DFT results

At the r2SCAN+rVV10 level, tetragonal AuGaTe2 (I-42d, tetragonal) shows a D_calc of 7.32 g/cm3, a signed distance to the hull of all other phases (positive above) of 34 meV atom⁻¹, a cohesive energy of 3.19 eV atom⁻¹ and an electronic density of states at the Fermi level N(EF) of 0.00 per eV per atom.
According to r2SCAN meta-GGA, an atomically thin sheet of niobium(IV) telluride (remark: doubtful) has a near-Fermi-level density of states (DOS, window half-width ≈ 0.2 eV) of 0.734 states/eV per atom.